compound, symmetry, functional, remark, result
Ba2CaBi2 intermetallic, I-42d, r²SCAN+rVV10, -, unit cell volume (80 atoms) 3316 Å³
tetragonal PdO, P4_2/mmc, r2SCAN meta-GGA, -, unit-cell volume 50.16 Å³; number of formula units Z 2; volume per atom 12.54 Å³
AgRbSiF6, P312, r2SCAN meta-GGA, -, volume of the unit cell (Z = 1) 155.4 Å³; volume per atom 17.26 Å³
Cu3Al intermetallic, Imm2, r2SCAN meta-GGA, -, unit cell volume 97.14 Å³; number of atoms in the cell 8
Be3ZnMgSe3S2, Cmc2_1, r²SCAN+rVV10, -, cell volume (40 atoms) 742.0 Å³
NiCu6, C2/m, DFT (PBEsol), -, unit-cell volume (Z = 2) 156.4 Å³
ordered Na0.5Li1.5Sn, P6_3/mmc, r2SCAN meta-GGA, -, cell volume (12 atoms) 265.3 Å³
CaNiGa4 intermetallic, Cmcm, r2SCAN meta-GGA, -, unit cell volume 411.4 Å³; number of atoms in the cell 24
LiTiPtGa intermetallic, P6_3mc, HSE06 hybrid DFT, -, conventional cell volume (8 atoms) 123.1 Å³
AcP, Fm-3m, r²SCAN+rVV10, -, volume of the conventional unit cell 249.0 Å³; number of atoms in the cell 8
copper nitride Cu3N, Pm-3m, LAK, -, cell volume V (Z = 1) 57.44 Å³
Ba2Cu2AmNbO8, P4/mmm, r²SCAN+U, -, unit cell volume (14 atoms) 187.3 Å³; volume per atom 13.38 Å³
ZnDyAsO, P4/nmm, HSE06 hybrid DFT, -, unit cell volume (8 atoms) 137.9 Å³
A15 Nb3Al, Pm-3n, B3LYP, -, unit cell volume (Z = 2) 141.3 Å³
Mn2V3AlS8, R-3m, HISS, -, unit cell volume (hexagonal axes) 799.1 Å³; number of formula units Z 3; volume per atom 19.03 Å³
ThRu2Si2, Fddd, r2SCAN meta-GGA, -, unit-cell volume (Z = 8) 730.4 Å³; volume per atom 18.26 Å³
Se2S, C2, PET-OMAD-S+D3(BJ) (machine-learned potential), doubtful: it relaxed to a cell whose proportions differ from the given one's by over 8%, cell volume V (Z = 2) 127.9 Å³
cadmium telluride CdTe, -, DFT (PBEsol), -, volume of the unit cell (8 atoms) 273.7 Å³; volume per atom 34.21 Å³
calcium cadmium bromide Ca2CdBr6, C2/m, r²SCAN+rVV10, -, conventional cell volume (18 atoms) 558.2 Å³
indium gallium antimonide InGaSb2, P3m1, DFT (PBE), -, unit cell volume 132.7 Å³; number of formula units Z 1
CdSnSb2, I-42d, r²SCAN+rVV10, -, conventional cell volume 551.4 Å³; number of atoms in the cell 16
CoNi2Al3 intermetallic, P4/mmm, OFR2, -, cell volume V 69.08 Å³; number of formula units Z 1
Al4As3Sb, I212121, DFT (PBEsol), -, volume of the unit cell 780.5 Å³; number of formula units Z 4
C26H12F2N2O4, P2_1/c, r²SCAN+D3(BJ)-ATM, -, unit cell volume (92 atoms) 937.0 Å³; volume per atom 10.18 Å³